First-principles data

| Compound | Space group | Case | Functional | Result |
|---|---|---|---|---|
| lithium beryllium nitride LiBeN | P21/c | nitrogen interstitial | HSE06 | transition level above valence band (+1/0) 0.96 eV; transition level below conduction band (+1/0) 2.94 eV; transition level above valence band (0/-1) 1.90 eV; transition level below conduction band (0/-1) 1.99 eV; transition level above valence band (-1/-3) 3.59 eV; transition level below conduction band (-1/-3) 0.31 eV |
| CaY3Ru2 | P4/mmm | - | r2SCAN | states at the Fermi level per eV per atom of its element (Ca 3d) 0.60; states at the Fermi level per eV per atom of its element (Y 4d) 0.47; states at the Fermi level per eV per atom of its element (Ru 4d) 0.34 |